PBE run on CdS [Cmc21] finished: unit-cell volume = 209.8 Å³, number of formula units Z = 4
MACE-MPA-0 (machine-learned potential) run on orthorhombic Cr₂Mo₅ [Fmmm] finished: cell volume V (Z = 4) = 411.5 Å³
MACE-MPA-0 (machine-learned potential) run on orthorhombic BCo₂Fe [Pnma] finished: cell volume = 152.9 Å³, number of atoms in the cell = 16, volume per atom = 9.558 Å³
r2SCAN run on tetragonal GeMn₄SiV₂ [P4/mmm] finished: unit cell volume = 107.7 Å³, number of formula units Z = 1
r2SCAN run on orthorhombic Ga₂O₅Zr [Pbam] finished: volume of the conventional unit cell (Z = 4) = 333.8 Å³
PBEsol run on hexagonal AgN₄Sc₂Si [P6̄m2] finished: unit cell volume = 97.82 Å³, number of atoms in the cell = 8
r2SCAN+D3(BJ) run on rhombohedral Hf₃S₈Zr [R3̄m] finished: unit cell volume (hexagonal axes) = 821.4 Å³, number of atoms in the cell = 36
MACE-MPA-0 (machine-learned potential) run on Na4Zn4SiCSe2 [I4mm] finished: unit-cell volume = 493.8 Å³, number of formula units Z = 2
PBE run on orthorhombic HfSi₂Zr [Pmc2₁] finished: cell volume V = 139.6 Å³, number of formula units Z = 2
PBEsol run on tetragonal CuGa₄La₂Pd₃ [P4̄m2] finished: volume of the conventional unit cell (Z = 1) = 188.9 Å³
r2SCAN run on ErTaO4 [P2/c] finished: volume of the conventional unit cell = 143.6 Å³, number of atoms in the cell = 12
Stillinger-Weber (force field) run on zinc-blende ZnS [F4̄3m] finished: volume of the unit cell = 158.0 Å³, number of formula units Z = 4
PBEsol run on Mg2PtAg [P4/mmm] finished: unit cell volume = 66.17 Å³, number of atoms in the cell = 4
OFR2 run on tetragonal Hg₂MgSe₄Zn [I4̄] finished: unit cell volume (16 atoms) = 421.6 Å³
MS-B86bl run on TiCoNi2Al4 [P4/mmm] finished: cell volume = 103.2 Å³, number of atoms in the cell = 8
MEAM (force field) run on γ′-trinickel aluminide finished: volume of the conventional unit cell (4 atoms) = 45.50 Å³
r2SCAN+SOC run on rhombohedral In₂SSc₂ [R3̄m] finished: volume of the conventional unit cell (hexagonal axes, 15 atoms) = 338.5 Å³
r2SCAN+rVV10 run on triclinic AsCu₂F [P1̄] finished: unit cell volume = 691.2 Å³, number of atoms in the cell = 48, volume per atom = 14.40 Å³
MACE-MPA-0 (machine-learned potential) run on CuInSn2O6 [R3] finished: unit cell volume (hexagonal axes) = 383.7 Å³, number of formula units Z = 3, volume per atom = 12.79 Å³
SevenNet-l3i5+D3(BJ) (machine-learned potential) run on orthorhombic AlInP₂ [Pmn2₁] finished: unit cell volume (8 atoms) = 182.0 Å³, volume per atom = 22.75 Å³
r2SCAN run on GaNbO4 [I41md] finished: cell volume = 260.8 Å³, number of atoms in the cell = 24
r2SCAN run on hexagonal CSTiZr [P6̄m2] finished: unit cell volume = 111.9 Å³, number of atoms in the cell = 8, volume per atom = 13.99 Å³
r2SCAN+rVV10 run on 1T-titanium ditelluride [P3̄m1] finished: volume of the unit cell = 81.96 Å³, number of atoms in the cell = 3
PBEsol run on cubic Ge₃Si₅ [P4̄3m] finished: volume of the conventional unit cell = 167.5 Å³, number of formula units Z = 1, volume per atom = 20.93 Å³